DFT results

| Compound | Symmetry | Functional | Remark | Result |
|---|---|---|---|---|
| B2 AlY | - | r²SCAN, quasi-harmonic to first order, at constant pressure, with the electrons' part, if any | - | C_P (r²SCAN, T = 300 K) 48.0 J/(mol K) |
| BaSn3O4 | P-62c | DFT (r2SCAN) | - | 50 K vibrational entropy 29.6 J/(mol K); 100 K vibrational entropy 82.4 J/(mol K); 200 K vibrational entropy 168.8 J/(mol K); 298 K vibrational entropy 233.6 J/(mol K); 600 K vibrational entropy 360.8 J/(mol K); 1000 K vibrational entropy 460.0 J/(mol K) |
| Ni5Pt2 intermetallic | C2/m, #12 | DFT (r2SCAN) | - | E_above_hull 17 meV per atom; cohesive energy 5.02 eV per atom; density of states at the Fermi level 1.06 per eV per atom; γ_bare 17.57 mJ/(mol K²); mass density 13.45 g/cm^3; E_form (SOC) -0.076 eV per atom |
| Ti2Co2Ni2GaAl | P-4m2 | DFT (r2SCAN) | - | E_above_hull 0.0 meV per atom; cohesive energy 4.90 eV per atom; density of states at the Fermi level 0.21 per eV per atom; γ_bare 3.92 mJ/(mol K²); mass density 7.09 g/cm^3 |
| Nb4Ba2LiNaO12 | I4/mmm, #139 | PBEsol+DMFT | - | electronic specific-heat coefficient γ 12.18 mJ/(mol K²) |
| Pd9NiSn2 intermetallic | P4/mmm, #123 | PBEsol+DMFT | - | electronic specific-heat coefficient γ 28.55 mJ/(mol K²) |
| Rb2CrF5 | Pnma | r²SCAN+U | - | constant-volume heat capacity (Cv, 50 K) 53.6 J/(mol K); constant-volume heat capacity (Cv, 100 K) 103.2 J/(mol K); constant-volume heat capacity (Cv, 200 K) 152.8 J/(mol K); constant-volume heat capacity (Cv, 298 K) 173.6 J/(mol K); constant-volume heat capacity (Cv, 600 K) 192.0 J/(mol K); constant-volume heat capacity (Cv, 1000 K) 196.8 J/(mol K) |
| a-W71Al29 | - | DFT (r2SCAN) | a learned potential made the glass; some cells are partly ordered | density of states at the Fermi level 0.53 per eV per atom; Sommerfeld constant from the bare density of states 1.6 ×10⁻⁴ k_B/K per atom |
| strontium copper oxide Sr5Cu2O8 | I4/mmm, #139 | DFT (r2SCAN) | - | 50 K vibrational entropy 27 J/(mol K); 100 K vibrational entropy 98 J/(mol K); 200 K vibrational entropy 240 J/(mol K); 298 K vibrational entropy 354 J/(mol K); 600 K vibrational entropy 591 J/(mol K); 1000 K vibrational entropy 776 J/(mol K) |
| silver gallium aluminum sulfide AgGaAl4S8 | P-42m, #111 | DFT (r2SCAN) | - | 50 K vibrational entropy 38 J/(mol K); 100 K vibrational entropy 111 J/(mol K); 200 K vibrational entropy 253 J/(mol K); 298 K vibrational entropy 364 J/(mol K); 600 K vibrational entropy 588 J/(mol K); 1000 K vibrational entropy 763 J/(mol K) |
| Nb2V4Ga3C3 | C2/c | DFT (r2SCAN) | - | E_above_hull 3 meV per atom; cohesive energy 5.83 eV per atom; density of states at the Fermi level 0.55 per eV per atom; γ_bare 15.6 mJ/(mol K²); mass density 6.99 g/cm^3 |
| Ti2MnRh3 intermetallic | P4/mmm, #123 | DFT (r2SCAN) | - | E_above_hull 14 meV per atom; cohesive energy 5.58 eV per atom; density of states at the Fermi level 0.65 per eV per atom; γ_bare 9.12 mJ/(mol K²); mass density 8.72 g/cm^3 |